DFT results

tetragonal Ba2 Cr2 F11 Rb1 [I4/mmm, No. 139] by r2SCAN+U → unit-cell volume 536.0 Å³, number of formula units Z 2
trigonal Al5 In1 N3 P3 [P3m1, No. 156] by PET-MAD-S 1.6 (machine-learned potential) → unit-cell volume 190.8 Å³, number of formula units Z 1
Al3P2As [P3m1] by GFN1-xTB (tight binding) → unit-cell volume 128.7 Å³, number of formula units Z 1
tetragonal Ag1 Li8 [I4/mmm, No. 139] by BEEF-vdW → unit-cell volume (18 atoms) 329.2 Å³
LaW2Si2C [P4/mmm] by DFT (r2SCAN) → unit-cell volume 98.30 Å³, number of formula units Z 1, volume per atom 16.38 Å³
tetragonal Cu1 Ga4 Pd1 [P4/mmm, No. 123] by DFT (r2SCAN) → unit-cell volume (Z = 1) 99.45 Å³
tetragonal Au1 B1 S2 [I$\bar{4}$2d, No. 122] by DFT (LDA) → unit-cell volume (Z = 4) 244.9 Å³
Ta3NbC4 [Pmmm] by DFT (r2SCAN) → unit-cell volume 89.43 Å³, number of atoms in the cell 8, volume per atom 11.18 Å³
tetragonal C1 N1 O1 Rb1 [P4mm, No. 99] by DFT (r2SCAN) → unit-cell volume 76.32 Å³, number of formula units Z 1
rhombohedral Cd1 Pb1 Se1 Te1 [R3m, No. 160] by PET-OMat-S (machine-learned potential) → unit-cell volume (hexagonal axes) 351.7 Å³, number of formula units Z 3, volume per atom 29.31 Å³
CsCl-type CsBr [Pm$\bar{3}$m, No. 221] by MACE-MPA-0+D3(BJ) (machine-learned potential) → unit-cell volume 79.74 Å³, number of atoms in the cell 2
orthorhombic Nb6 Ta1 Zr1 [Amm2, No. 38] by HSEsol → unit-cell volume 287.9 Å³, number of atoms in the cell 16